{"compound": "cubic perovskite CaCsCl3", "space_group": "Pm-3m", "method": "MACE-MPA-0 (machine-learned potential)", "unit cell volume [Å³]": 164.1, "number of formula units Z": 1}